Computed values

1. hexagonal Cu2Ni3Ac (P6/mmm, hexagonal): r²SCAN ε″ (interband, 3 eV) 14, ε″ (interband, 5 eV) 6.8
2. orthorhombic ordered Sc0.5In0.5N (Pmm2, orthorhombic): r²SCAN lowest Γ-point phonon frequency excluding acoustic modes (imaginary reported as negative) 97.08 1/cm, isotropic average of the lattice thermal conductivity tensor at 300 K 11.61 W m⁻¹ K⁻¹, Tr(κL)/3 at 300 K with zero isotopic mass variance 11.62 W m⁻¹ K⁻¹
3. tetragonal Ir2CaC (P4/mmm, tetragonal): r²SCAN density ρ 10.07 g cm⁻³, cohesion energy 6.21 eV/atom, total density of states (TDOS) at EF 0.39 per eV per atom
4. monoclinic Cu2CaF6 (C2/m, monoclinic): r²SCAN+U formation enthalpy -2.64 eV/atom
5. orthorhombic Pu2TlLiO8 (Cmmm, orthorhombic): r²SCAN shifted to the HSE06 gap long-wavelength limit of the optical refractive index n∞ 2.37, optical dielectric constant 5.62, optical constant n at 589 nm 2.75, birefringence in the long-wavelength limit 0.610, birefringence (λ = 589 nm) 1.313, E_onset (direct absorption, α = 1/μm) 2.47 eV
6. monoclinic CrMnTe4 (P2/m, monoclinic): r²SCAN+rVV10 stiffness coefficient c11 40.1 GPa, stiffness coefficient c12 27.1 GPa, stiffness coefficient c13 27.9 GPa, stiffness coefficient c22 74.0 GPa, stiffness coefficient c23 23.5 GPa, stiffness coefficient c33 74.1 GPa
7. triclinic C8H10CoN4O6S2 (P-1, triclinic): r²SCAN+rVV10 average Co Bader charge 1.37 e, average C Bader charge 0.84 e, average O Bader charge -1.27 e, average N Bader charge -1.35 e, average H Bader charge 0.50 e, average S Bader charge 0.00 e
8. monoclinic VTaSnS6 (Cm, monoclinic), nanosheet, 2-layer: HSE06+D3(BJ) net magnetic moment μ 0.22 Bohr magnetons per atom
9. CsY30N30 (C2/m): r²SCAN+rVV10 bulk elastic modulus 152 GPa
10. rhombohedral Ba4N2IBr (R-3m, rhombohedral): r²SCAN+rVV10 shifted to the HSE06 gap calculated absorption onset energy minus bandgap 0.52 eV, E_onset (direct absorption, α = 10/μm) 2.95 eV, 589 nm absorption coefficient due to k-conserving transitions 0.18 per μm, theoretical maximum power conversion efficiency of a 0.5 μm thick solar cell from direct absorption 12.7 %
11. a-Sb26Ge8S66: r²SCAN+rVV10 (remark: a learned potential made the glass) density ρ 3.545 g cm⁻³, elastic modulus (E) 18.033 GPa, average coordination number 2.513, average bond length 2.396 Å, formation energy -0.184 eV/atom
12. P21/c PrCuS2(001) on P21/c La2SiO5(10-1): r²SCAN+rVV10 interface separation energy 0.82 J/m², d_min (film–substrate) 2.37 Å, potential step due to the interface dipole 1.09 eV
13. triclinic AlAg2BTeSe3 (P1, triclinic): LDA (remark: doubtful: it includes the strain energy of another functional's geometry) energy relative to the composition-weighted average of Ag2AlBSe4 and Ag2AlBTe4 in their I-4 forms 8.629 meV atom⁻¹
14. P-3m1 MgCl2 (0001)/P-3m1 Hf2N2S (0001) interface, fit 2: r²SCAN+rVV10 interface separation energy 0.239 J/m², d_min (film–substrate) 3.30 Å, potential step due to the interface dipole -0.222 eV
15. tetragonal CuLi3O3 (P4_2/mnm, tetragonal), hole carriers: r²SCAN + SOC (remark: The undoped crystal's own electrons and holes change the coefficient by 10 μV/K or more up to 10¹⁸ per cm³ at 900 K, and the second set's often at heavier doping and lower temperature too. Those values hang on the gap, and on giving electrons and holes the same relaxation time. r2SCAN usually makes a gap too narrow; The holes are so heavy that they may hop rather than move in bands, which the calculation assumes) thermoelectric power (TEP) at 600 K with doping of 1e+18 per cubic centimetre 901 μV K⁻¹, thermoelectric power (TEP) at 600 K with doping of 1e+19 per cubic centimetre 702 μV K⁻¹, thermoelectric power (TEP) at 600 K with doping of 1e+20 per cubic centimetre 504 μV K⁻¹, thermoelectric power (TEP) at 600 K with doping of 1e+21 per cubic centimetre 309 μV K⁻¹
16. tetragonal LiRbO (P4/nmm, tetragonal): HSE net magnetic moment μ 0.00 Bohr magnetons per atom
17. triclinic Sc2NiSe5 (P1, triclinic): r²SCAN+rVV10 average volume per atom 22.9 Å^3/atom
18. orthorhombic Al2GaNP2 (Imm2, orthorhombic), pressurized to 6 GPa: HSE calculated band gap 1.29 eV
19. tetragonal GaTi8C4 (I4/m, tetragonal): r²SCAN bulk elastic modulus 153 GPa
20. YNiCdSi2 (I-4m2): r²SCAN lowest Γ-point phonon frequency excluding acoustic modes (imaginary reported as negative) 103.5 1/cm
21. monoclinic Sc8SbSi7O28 (Cm, monoclinic): GGA-PBEsol density ρ 3.64 g cm⁻³, E_hull (compound itself excluded from the hull) 57 meV atom⁻¹
22. tetragonal CdRbCl2F (P4/mmm, tetragonal): r²SCAN+rVV10 shifted to the HSE06 gap E_onset (direct absorption, α = 1/μm) 4.92 eV, calculated absorption onset energy minus bandgap 0.99 eV, E_onset (direct absorption, α = 10/μm) 6.02 eV, 589 nm absorption coefficient due to k-conserving transitions 0.00 per μm, theoretical maximum power conversion efficiency of a 0.5 μm thick solar cell from direct absorption 0.0 %
23. monoclinic ZrNaKSe3 (C2/c, monoclinic): r²SCAN+rVV10 per-atom electron population of the occupied K(3p) states 6.0, occupied K 3p band center relative to the valence band maximum -13.44 eV, per-atom electron population of the occupied Zr(4d) states 2.7, per-atom electron population of the occupied Se(4p) states 4.9, occupied Se 4p band center relative to the valence band maximum -1.80 eV
24. ZrCr2 contact on ZnO (0001): r²SCAN interfacial energy σ -2.72 J/m²